{"compound": "Ti₂VCN₂", "space_group": "Cm, no. 8", "method": "PBEsol", "lowest optical phonon at the zone centre (negative if imaginary) [cm⁻¹]": 203.2}
{"compound": "VTiSiC3", "space_group": "P3m1", "system": "at 3 GPa", "method": "PBEsol", "lowest optical phonon at the zone centre (negative if imaginary) [cm⁻¹]": 93.79}
{"compound": "Ti₂ZnN MAX phase", "system": "+2% biaxial strain in the (0001) plane", "method": "HSE06", "lowest optical phonon at the zone centre (negative if imaginary) [cm⁻¹]": 85.15}
{"compound": "gallium(II) oxide", "space_group": "Imm2, no. 44", "system": "+1% uniaxial strain along [010], other dimensions held", "method": "r2SCAN", "lowest optical phonon at the zone centre (negative if imaginary) [cm⁻¹]": 135.6, "mean electronic relative permittivity": 4.123, "long-wavelength refractive index (mean over directions)": 2.030}
{"compound": "Sr₂Au₃Ga", "space_group": "Pmm2, no. 25", "method": "PET-OMat-S (machine-learned potential)", "lowest optical phonon at the zone centre (negative if imaginary) [cm⁻¹]": 46.94}
{"compound": "NiCuSb₂", "space_group": "P3̄m1, no. 164", "system": "+2% biaxial strain in the (11-20) plane", "method": "r2SCAN", "lowest optical phonon at the zone centre (negative if imaginary) [cm⁻¹]": 101.6}
{"compound": "ordered Ta₁.₅Nb₀.₅TiC₃", "space_group": "P3m1, no. 156", "method": "PBEsol", "lowest optical phonon at the zone centre (negative if imaginary) [cm⁻¹]": 80.80, "resistivity from phonons at 300 K (in the basal plane) [μΩ cm]": 18.30, "resistivity from phonons at 300 K (along c) [μΩ cm]": 19.17, "electron-phonon coupling constant λ": 0.568, "electrons' mean free path at 300 K [nm]": 5.508}
{"compound": "InCu", "space_group": "P6₃/mmc, no. 194", "method": "HSE03", "lowest optical phonon at the zone centre (negative if imaginary) [cm⁻¹]": 91.88}